1. ZrMo3CN3 (P3m1, no. 156): rev-vdW-DF2 calculated energy band gap 0.00 eV
2. NaScIn2I6 (R3): r2SCAN+rVV10 ΔEf -1.03 eV/atom
3. Nb6Mo2Ga (P-3m1, no. 164): r²SCAN mean Nb Bader volume 16.4 Å3, mean Mo Bader volume 19.4 Å3, mean Ga Bader volume 16.7 Å3
4. TiAu4Zn3 (P4/mmm, no. 123): r²SCAN calculated energy band gap 0.00 eV